compound; space group; functional; NN Fe–Co separation [angstrom]
Co₄Fe₃; I4/mmm, tetragonal; r2SCAN; 2.43